Computed values

Within r2SCAN+U+rVV10, VOBr [Pmmn] (at a temperature of 300 K) is found to have a lattice thermal conductivity of 10 W/(m K), an isotopically pure lattice thermal conductivity of 11 W/(m K), a lattice thermal conductivity in 100 nm grains of 7.0 W/(m K), a lattice thermal diffusivity of 5.4 mm²/s, an isochoric heat capacity of 1.93 MJ/(m³ K) and a heat capacity weighted anharmonic linewidth percent of frequency of 1.5.

Free holes in WO2F2 [Pmc2_1] was studied in HSE06 + spin-orbit coupling, where its Seebeck coefficient at 300 K (doping 1e+18 per cm³) equals 623 μV/K, its Seebeck coefficient at 300 K (doping 1e+19 per cm³) equals 424 μV/K, its Seebeck coefficient at 300 K (doping 1e+20 per cm³) equals 227 μV/K and its Seebeck coefficient at 300 K (doping 1e+21 per cm³) equals 50 μV/K.

Within r2SCAN+rVV10, KLaO2 (10-14)/ZrMo2O8 (001) is found to have a work of separation of 0.96 J/m², a shortest distance across of 1.79 Å and an interface dipole of -2.28 eV.

K3Sr2TaO6 [C2/m] was studied in r2SCAN + spin-orbit coupling, where its r2SCAN gap with the coupling equals 4.20 eV.

Within r2SCAN+rVV10, RbInS2 [C2/c] is found to have an elastic constant (C44) of 7.7 GPa, an elastic constant (C55) of 7.7 GPa, an elastic constant (C66) of 22.7 GPa, an elastic constant (C15) of 0.1 GPa, an elastic constant (C25) of 0.1 GPa and an elastic constant (C35) of -0.1 GPa.

La2EuS4 [I-42d] was studied in r²SCAN, where its energy above hull equals 0.0 meV/atom, its cohesive energy equals 5.64 eV/atom and its density equals 5.52 g/cm³.

Pd5Te3 [Cmcm] was studied in r2SCAN+rVV10, where its magnetic moment equals 0.0 μB/atom.

Within r²SCAN, ScPdZnAl [F-43m] is found to have a volume of 16 Å³/atom.

RbNaHg2Br6 [R-3] was studied in r2SCAN+rVV10, where its distance to the next valence band equals 0.00 eV.

Within r2SCAN+U, NiIn2TiO6 [R3] is found to have a bulk modulus of 178 GPa.

Li2SrTiO4 [I-42m] was studied in LDA+U, where its hole mass (harmonic mean over directions) equals 2.342 m_e, its shear modulus (Hill average) equals 44.82 GPa, its Young's modulus (Hill average) equals 116.7 GPa, its elastic constant C11 equals 209.1 GPa and its elastic constant C12 equals 61.25 GPa.

Pb5Sn2S7 [C2/m] (2 GPa) was studied in GGA-PBEsol, where its volume equals 24 Å³/atom.

IrSbS [P2_1/c] was studied in r²SCAN, where its nearest neighbours (Ir–S) equals 2.43 Å and its nearest neighbours (Sb–S) equals 2.54 Å.

Y6N3S2O [C2/m] (cell parameters taken from Sc6N3S2O) was studied in r²SCAN, where its lowest optical phonon at the zone centre (negative if imaginary) equals 168.8 cm⁻¹.

Within r²SCAN, Y2LuAlO [P4/mmm] (at 15 GPa) is found to have a lowest optical phonon at the zone centre (negative if imaginary) of 134.6 cm⁻¹.

Ga2AsBi [I-42d] was studied in TPSS (remark: doubtful: it includes the strain energy of another functional's geometry), where its formation energy equals -0.1 eV/atom.

Within r²SCAN, La4RhPd3 [Pmm2] is found to have an elastic constant (C11) of 99.1 GPa, an elastic constant (C12) of 61.1 GPa, an elastic constant (C13) of 54.1 GPa, an elastic constant (C22) of 90.6 GPa, an elastic constant (C23) of 71.7 GPa and an elastic constant (C33) of 95.0 GPa.

Within r²SCAN, CrV3Se6 [R3] is found to have a field gradient Vzz (Cr) of 0.35 ×10²¹ V/m², a field gradient's asymmetry (Cr) of 0.00, a quadrupole coupling size (Cr) of 1.27 MHz and a highest NQR line (Cr) of 0.637 MHz.

Within r²SCAN, Mo2N [I4_1/amd] is found to have a colour CIELAB (L*) of 80, a colour CIELAB (a*) of -2, a colour CIELAB (b*) of -1 and a colour CIELAB (C*) of 2.

Within r2SCAN+rVV10, Bi2SnS4 [Pnma] is found to have a shear modulus of 22.0 GPa, a Young's modulus of 55.0 GPa, a Poisson ratio of 0.25, a density of 6.37 g/cm³, a hydrostatic bulk modulus of 33.8 GPa and a universal anisotropy index of 0.54.

Within GGA-PBEsol, WVPd4 [P4/mmm] is found to have a resistivity at 300 K of 13 μΩ cm.

Within PET-OMat-S (machine-learned potential), ScNiGe [P6_3mc] (remark: without LO-TO splitting) is found to have a highest zone-center phonon of 276 cm-1.

The aluminum–magnesium complex (Al_{Ga}–Mg_{Zn}) in InGaZnO4 [P2/m] (long-range-ordered alloy) was studied in HSE, where its binding energy (positive if they attract) (Al_Ga(0) + Mg_Zn(0) → Al_Ga–Mg_Zn(0)) equals 0.01 eV.

Within GGA-PBEsol, stannite-type Cu2ZnGeSe4 (strained +1.8% in shear between [001] and [100]) (remark: without LO-TO splitting) is found to have a highest zone-center phonon of 260 cm-1.

Li2CrO2 [Immm] was studied in HSE, where its calculated least direct gap equals 3.46 eV.

A random alloy of V2.25Mo0.75Si [Pm-3n] was studied in r²SCAN, where its mixing energy equals -46.4 meV/atom, its interaction parameter equals -0.330 eV per shared site, its net spin moment equals 0.00 μB/atom, its density equals 6.74 g/cm³ and its volume above Vegard's law equals 0.0 %.

K2HgGeCl6 [R3] was studied in r2SCAN+rVV10, where its electron effective mass equals 0.36 m_e.

LiAgGa2Te4 [I-4] was studied in r²SCAN, where its lowest optical phonon at the zone centre (negative if imaginary) equals 39.05 cm⁻¹, its mean electronic relative permittivity equals 8.027 and its long-wavelength refractive index (mean over directions) equals 2.833.

Within HSE06 + spin-orbit coupling, free holes in α-ZnP2O6 [C2/c] is found to have a Seebeck coefficient at 900 K (doping 1e+18 per cm³) of 881 μV/K, a Seebeck coefficient at 900 K (doping 1e+19 per cm³) of 683 μV/K, a Seebeck coefficient at 900 K (doping 1e+20 per cm³) of 485 μV/K and a Seebeck coefficient at 900 K (doping 1e+21 per cm³) of 287 μV/K.

Within r2SCAN+U+rVV10, Ga2VO4 [Imma] is found to have a bulk modulus of 204 GPa.

Within r²SCAN, the (100) surface plane of BaIr2Si2 [P2_1/c] (top layer Si, then Ir) is found to have a tensile surface stress averaged over directions of 0.0 N/m.

MgC2O4·2H2O [Fddd] was studied in r2SCAN+rVV10, where its distance to the next valence band equals 0.00 eV.